{"formula": "LuInGa2O6", "sg": "R3", "xc": "DFT-PBEsol", "volume of the conventional unit cell (hexagonal axes, 30 atoms) [Å³]": 338.8}
{"formula": "LiCoO2 (lithium cobalt oxide)", "sg": "Fd-3m", "xc": "r2SCAN+U", "volume of the conventional unit cell (64 atoms) [Å³]": 506.9}
{"formula": "Cu10Te4S13", "sg": "Cm", "xc": "DFT-r2SCAN", "volume of the conventional unit cell [Å³]": 1089, "number of atoms in the cell": 54, "volume per atom [Å³]": 20.17}
{"formula": "Sc4Zn3Mg", "sg": "R-3m", "xc": "optPBE-vdW", "volume of the conventional unit cell (hexagonal axes) [Å³]": 474.4, "number of formula units Z": 3}
{"formula": "NbVGeC", "sg": "P-3m1", "xc": "DFT-r2SCAN", "volume of the conventional unit cell [Å³]": 104.7, "number of atoms in the cell": 8}
{"formula": "Sn3GeO8", "sg": "Immm", "xc": "PET-OMat-S (machine-learned potential)", "volume of the conventional unit cell [Å³]": 285.9, "number of formula units Z": 2, "volume per atom [Å³]": 11.91}
{"formula": "TiSSe", "sg": "P2/m", "xc": "PBE+D3(BJ)", "volume of the conventional unit cell (6 atoms) [Å³]": 115.7}
{"formula": "CaIrSi2", "sg": "Cmcm", "xc": "DFT-r2SCAN", "volume of the conventional unit cell (Z = 4) [Å³]": 292.5}
{"formula": "ScLiS2", "sg": "P3m1", "xc": "DFT-PBEsol", "volume of the conventional unit cell (4 atoms) [Å³]": 75.99, "volume per atom [Å³]": 19.00}
{"formula": "Hf3P", "sg": "I-4", "xc": "DFT-r2SCAN", "volume of the conventional unit cell [Å³]": 607.0, "number of formula units Z": 8}
{"formula": "Mg4Se3S", "sg": "Pm-3m", "xc": "SevenNet-l3i5+D3(BJ) (machine-learned potential)", "volume of the conventional unit cell [Å³]": 154.4, "number of formula units Z": 1}
{"formula": "ZrCu3", "sg": "P63/mmc", "xc": "PET-MAD-S 1.6 (machine-learned potential)", "volume of the conventional unit cell [Å³]": 114.9, "number of formula units Z": 2}